DFT results

LaIr₃Si₂ (space group P6/mmm); GGA-PBE; unit-cell volume (6 atoms) 102.3 Å³; volume per atom 17.05 Å³
Cs2Au (space group P42/mnm); r²SCAN; unit cell volume 394.0 Å³; number of atoms in the cell 6
rhombohedral perovskite PrAlO₃; r²SCAN; unit cell volume (hexagonal axes, Z = 6) 322.5 Å³; volume per atom 10.75 Å³
La₄Se₂Br₃ (space group P3̄m1); r2SCAN+rVV10; cell volume V 272.8 Å³; number of atoms in the cell 9; volume per atom 30.31 Å³
TiSiO₄ (space group I4₁/a); PBEsol+SOC; cell volume (Z = 4) 210.8 Å³
HfZr2N3 (space group Cmcm); PET-OMAD-S (machine-learned potential); unit cell volume 279.3 Å³; number of formula units Z 4
Cu₃VSTe₃ (space group R3m); HSE; volume of the unit cell (hexagonal axes) 599.9 Å³; number of atoms in the cell 24
SrMgAg₂Al₂ (space group C2/m); SOGGA; volume of the conventional unit cell (Z = 2) 260.8 Å³
Zr₂TiC₃ (space group P3̄m1); r²SCAN; unit cell volume (6 atoms) 72.67 Å³
Ra4BaO5 (space group I4/m); r2SCAN+rVV10; volume of the unit cell (Z = 2) 454.2 Å³
CaMgC₄ (space group Cmmm); GGA-PBEsol; conventional cell volume (Z = 2) 177.7 Å³; volume per atom 14.81 Å³
Ba₈Zr₇TaO₂₄ (space group Pm3̄m); r2SCAN0; unit cell volume (Z = 1) 580.0 Å³
VAsO₅ (space group P1); r²SCAN; conventional cell volume 242.3 Å³; number of formula units Z 2
SmSb₃Se₆ (space group P2₁/m); r2SCAN+rVV10; unit cell volume 561.8 Å³; number of formula units Z 2
K₂NaAlBi₂ (space group Ibam); r2SCAN+rVV10; unit cell volume (Z = 4) 806.9 Å³
Ca₂IrCuN₂ (space group Pmmm); HSE; volume of the unit cell (Z = 1) 96.85 Å³
Fe₃Pd₂ (space group I4/mmm); PET-OMat-S (machine-learned potential); cell volume V (10 atoms) 134.6 Å³; volume per atom 13.46 Å³
PbBrI (space group Pnma); GGA-PBEsol; cell volume 393.4 Å³; number of atoms in the cell 12; volume per atom 32.78 Å³
AuPO₂ (space group Pm); r2SCAN+D3(BJ); unit cell volume (4 atoms) 59.43 Å³
chalcopyrite AgGaSe2 (space group I-42d); vdW-DF3-opt1; cell volume V (16 atoms) 393.5 Å³
GeTe₂ (space group C2/c); r²SCAN; unit cell volume 457.2 Å³; number of formula units Z 4
L12 Mg₃Sn; LDA; unit cell volume (Z = 1) 85.59 Å³; volume per atom 21.40 Å³
Li₆Pb₂O₇ (space group P1̄); r²SCAN; unit cell volume 170.5 Å³; number of atoms in the cell 15; volume per atom 11.37 Å³
NaLi₃Ta₂Nb₂O₁₂ (space group Cm); CHGNet 0.3.0+D3(BJ) (machine-learned potential); volume of the conventional unit cell (40 atoms) 593.4 Å³; volume per atom 14.84 Å³
TcCoGa (space group I4mm); r²SCAN; cell volume V (6 atoms) 76.26 Å³
Rh2In5 (space group C2/m); r²SCAN; cell volume V 284.9 Å³; number of formula units Z 2; volume per atom 20.35 Å³
IrSn₄ (space group P4/nbm); vdW-DF2; unit-cell volume 276.1 Å³; number of formula units Z 2
Ir₃Fe₄ (space group I4/mmm); GGA-PBEsol; volume of the conventional unit cell (14 atoms) 173.7 Å³
Au₂InSn₂Si₃ (space group P6₃/mmc); r²SCAN; unit cell volume (16 atoms) 333.0 Å³
ZnPb₂Se₃ (space group P3̄m1); r²SCAN; cell volume V (6 atoms) 153.6 Å³
TiSnPtS₆ (space group R3); LDA; volume of the unit cell (hexagonal axes) 524.3 Å³; number of formula units Z 3
KBaTa₂S₆ (space group P6̄m2); r2SCAN+rVV10; volume of the unit cell (10 atoms) 236.4 Å³; volume per atom 23.64 Å³